First-principles data

Compound  Space group  Case  Method  Remark  Result
VFeCoGe  F$\bar{4}$3m  -  r²SCAN + SOC  -  m$_{orb}$(V) for M ∥ a -0.007 μB; m$_{orb}$(Fe) for M ∥ a 0.003 μB; m$_{orb}$(Co) for M ∥ a 0.028 μB
In$_{2}$GaN$_{3}$  P$\bar{3}$m1  (0001)-plane biaxial strain: +2%  PET-OMat-S+D3(BJ) (machine-learned potential)  -  V/N 12.0 Å³ per atom
In$_{0.9375}$Al$_{0.0625}$As$_{0.875}$Sb$_{0.125}$/In$_{0.5}$Al$_{0.5}$As$_{0.6875}$Sb$_{0.3125}$ heterojunction on GaSb(001)  -  -  HSE06 + SOC  -  conduction band discontinuity ΔE$_{c}$ (positive if higher in In$_{0.5}$Al$_{0.5}$As$_{0.6875}$Sb$_{0.3125}$) 0.645 eV; valence band discontinuity ΔE$_{v}$ (positive if higher in In$_{0.9375}$Al$_{0.0625}$As$_{0.875}$Sb$_{0.125}$) -0.00427 eV; calculated band gap of In$_{0.9375}$Al$_{0.0625}$As$_{0.875}$Sb$_{0.125}$ 0.250 eV; calculated band gap of In$_{0.5}$Al$_{0.5}$As$_{0.6875}$Sb$_{0.3125}$ 0.891 eV
C$_{13}$H$_{12}$Cl$_{2}$N$_{4}$OPb  P$\bar{1}$  -  r²SCAN+rVV10  -  single-crystal elastic constant C24 -12.4 GPa; single-crystal elastic constant C25 2.5 GPa; single-crystal elastic constant C26 -3.4 GPa; single-crystal elastic constant C34 -12.1 GPa; single-crystal elastic constant C35 1.8 GPa; single-crystal elastic constant C36 0.4 GPa
ScAl2SiSe4  P-3m1  -  hybrid DFT (HSE06)  -  calculated min. direct gap 1.68 eV; calculated electronic band gap E$_{g}$ with SOC included 1.39 eV; volumetric mass density 3.51 g/cm3; energy relative to competing phases 40 meV/atom
lutetium molybdate  Pbcn  substitutional zirconium on the lutetium site (Zr$_{Lu}$), under the most favorable growth conditions for the defect  r²SCAN with HSE06 band edges  further charges may be stable  defect formation energy ΔH$_{D}$,q (q = +1, E$_{F}$ = E$_{V}$) -3.36 eV; defect formation energy ΔH$_{D}$,q (q = 0, E$_{F}$ = E$_{V}$) 1.30 eV
CaLa4Ru  P21/m  -  DFT (r2SCAN)  -  intraband plasma frequency 2.13 eV; root-mean-square Fermi velocity 2.37 ×10⁵ m/s; figure of merit ρ$_{0λ}$ 27.5 ×10⁻¹⁶ Ω m²; minimum plasma frequency 1.85 eV; largest principal plasma frequency 2.44 eV; resistivity–mean free path product along the best axis 22.0 ×10⁻¹⁶ Ω m²
Cu$_{7}$Ag  Fmmm  -  DFT (r2SCAN)  -  ħω_p (intraband, unscreened) 8.79 eV; lowest of the three principal unscreened plasma energies 8.64 eV; −ε$_{1}$/ε$_{2}$ at 633 nm 1.3; solar absorptivity of the opaque material 19 %; visible light transmission (VLT) through a 10 nm film 41 %; energy width ΔE of the hyperbolic window 0.00 eV
Nb$_{3}$B$_{4}$  Immm  single chromium impurity atom  DFT (r2SCAN)  it replaces Nb; with a chemical potential of -1.2 eV for the replaced atom  enthalpy of solution from the pure element 0.25 eV
LaSi$_{3}$N$_{5}$  P2$_{1}$2$_{1}$2$_{1}$  -  DFT (r2SCAN)  -  hole mass along the b-axis 2.1 mₑ; m$_{h}$* (∥ c) 2.1 mₑ; hole effective mass along the a axis 10 mₑ
EuZn$_{2}$Si$_{2}$  I4/mmm  -  DFT (r2SCAN)  -  L* 77; a* 0.00; colour coordinate b* 1; C* (CIELAB color) 1
LaCuO$_{3}$  Pnma  -  r²SCAN+U  -  highest magnetic moment on any atom 0.80 μB; magnetic polarization J 0.00 T; energy gain of the FM state over the most stable alternative spin configuration -184.8 meV per magnetic atom
Sn$_{11}$TeS$_{24}$  R$\bar{3}$  -  HSE06+D3  -  formation energy -0.46 eV atom⁻¹
amorphous Si$_{0.186}$C$_{0.733}$N$_{0.081}$:H (14 at.% H, 2.438 g/cc)  -  -  r²SCAN+rVV10  a learned potential made the glass  harmonic lattice specific heat C$_{V}$ at 100 K 0.163 kJ/(kg K); harmonic lattice specific heat C$_{V}$ at 150 K 0.322 kJ/(kg K); harmonic lattice specific heat C$_{V}$ at 200 K 0.485 kJ/(kg K); harmonic lattice specific heat C$_{V}$ at 250 K 0.640 kJ/(kg K); harmonic lattice specific heat C$_{V}$ at room temperature 0.783 kJ/(kg K); harmonic lattice specific heat C$_{V}$ at 400 K 1.02 kJ/(kg K)
delta-gadolinium disilicate(100) surface  Pnma  -  DFT (r2SCAN)  -  surface ionization potential 7.39 eV
PuVF$_{6}$  P$\bar{1}$  -  hybrid DFT (HSE06)  -  calculated energy band gap 2.70 eV
Rb$_{2}$NiO$_{2}$  I4/mmm  -  hybrid DFT (HSE06)  -  calculated min. direct gap 4.07 eV; calculated electronic band gap E$_{g}$ with SOC included 4.05 eV
Cu3AsS4  Pmn21  Mo substituting for As, 1 in 4  DFT (r2SCAN)  -  substitution energy E$_{sub}$ -1.15 eV
YNiAs  P$\bar{6}$m2  -  BEEF-vdW  -  density of states N(E) averaged over approximately E$_{F}$ ± 0.2 eV 0.508 states/eV per atom; Fermi velocity averaged over the Fermi surface 4.010 10⁵ m/s
ZnIn6Sn  C2/m  -  DFT (r2SCAN)  -  principal EFG component V$_{zz}$ at the Zn site -1.04 ×10²¹ V/m²; Zn quadrupolar asymmetry parameter η$_{Q}$ 0.07; Zn quadrupolar coupling magnitude 3.07 MHz; highest nuclear quadrupole resonance frequency of zinc 0.920 MHz; principal EFG component V$_{zz}$ at the Sn site -6.05 ×10²¹ V/m²; Sn quadrupolar asymmetry parameter η$_{Q}$ 0.48
MnNi$_{9}$Ga$_{2}$  P4/mmm  -  DFT (r2SCAN)  -  imaginary part of the interband dielectric function at 0.5 eV 72; imaginary part of the interband dielectric function at 0.75 eV 55; imaginary part of the interband dielectric function at 1 eV 46; imaginary part of the interband dielectric function at 1.25 eV 33; imaginary part of the interband dielectric function at 1.5 eV 36; imaginary part of the interband dielectric function at 2 eV 26
Li$_{4}$DyTm$_{3}$S$_{8}$  R$\bar{3}$m  -  DFT (r2SCAN)  -  nearest-neighbour bond length d(Tm–S) 2.69 angstrom; nearest-neighbour bond length d(Li–S) 2.70 angstrom; nearest-neighbour bond length d(Dy–S) 2.72 angstrom
Ag$_{3}$NbSe$_{2}$S$_{2}$  Cmm2  -  r²SCAN+rVV10  -  electron density-of-states effective mass 2.2 mₑ; effective density of states in the conduction band at room temperature 8.4e+19 cm^-3; energy difference between the first and second conduction bands 0.31 eV; effective hole mass 0.84 mₑ; valence band DOS mass 1.0 mₑ; effective density of states in the valence band at room temperature 2.7e+19 cm^-3
Ba$_{2}$SrMg$_{2}$In$_{2}$  R$\bar{3}$m  -  DFT (r2SCAN)  -  formation energy -0.35 eV atom⁻¹
Mo(110) [Im$\bar{3}$m]/Ir(110) [Fm$\bar{3}$m] junction  -  -  r²SCAN+rVV10  -  work of separation 5.93 J m⁻²; d$_{min}$ (film–substrate) 2.52 angstrom; work function of Mo minus that of Ir -0.37 eV
Cr(110) [Im$\bar{3}$m]/SiC(110) [F$\bar{4}$3m] junction  -  -  r²SCAN+rVV10  -  d$_{min}$ (film–substrate) 2.15 angstrom; interfacial dipole energy -0.463 eV
ordered Cs$_{2}$Ga$_{0.5}$Al$_{0.5}$SbTe  C2  temperature: 300  DFT (r2SCAN)  -  phonon thermal conductivity κ$_{ph}$ in the direction where it is highest, from the Boltzmann equation with r2SCAN at room temperature 1.03 W m⁻¹ K⁻¹; direction-averaged phonon thermal conductivity of the isotopically pure crystal at room temperature from the Boltzmann transport equation with r2SCAN 0.62 W m⁻¹ K⁻¹; proportion of heat-carrying phonon scattering due to four-phonon interactions in an r2SCAN BTE calculation at room temperature 11.0 %; phonon mean free path at which the normalized cumulative κ$_{L}$ reaches 0.5 (BTE with r2SCAN, T = 300 K) 20.7 nm; r2SCAN phonon thermal conductivity in the a direction at room temperature from Boltzmann transport theory 0.37 W m⁻¹ K⁻¹; lattice contribution to the thermal conductivity along b at room temperature (Boltzmann transport, r2SCAN meta-GGA) 1.03 W m⁻¹ K⁻¹
Sc$_{5}$RuAu$_{4}$  P4/mmm  -  DFT (r2SCAN)  -  average QTAIM charge of Sc 1.62 e; average QTAIM charge of Ru -1.70 e; average QTAIM charge of Au -1.60 e
Cd$_{2}$SnSe$_{3}$S  Cc  -  hybrid DFT (HSE06)  -  formation energy -0.52 eV atom⁻¹
Ta4CSe5  C2/m  -  DFT (r2SCAN)  -  density of states at the Fermi energy 0.21 per eV per atom
LaCo$_{2}$GeP  I4mm  -  DFT (r2SCAN)  -  principal EFG component V$_{zz}$ at the P site 5.46 ×10²¹ V/m²; P quadrupolar asymmetry parameter η$_{Q}$ 0.00
MnBO$_{3}$  P$\bar{1}$  -  hybrid DFT (HSE06)  -  calculated energy band gap 1.21 eV